Calculated properties

formula	symmetry	case	functional	result
SrCu2O2	I41/amd	carriers: both	PBEsol, with HSE06's band energies	acoustic phonon contribution to electron resistivity (to the nearest 5%) 0.00 %; n-type density-of-states effective mass from HSE06 bands 0.36 m_e
zinc-blende aluminium antimonide	-	-	PBEsol, with HSE06's band energies	acoustic phonon contribution to electron resistivity (to the nearest 5%) 35 %; electron transport relaxation time τ_e 71 fs; μ_n from full matrix elements, maximum over axes 360 cm2/V·s; thermopower magnitude at an electron density of 10¹⁸ cm⁻³ from the same model 460 μV/K; n-type density-of-states effective mass from HSE06 bands 1.34 m_e; electron weighted mobility μ_w (mobility × DOS mass^(3/2)) 550 cm2/V·s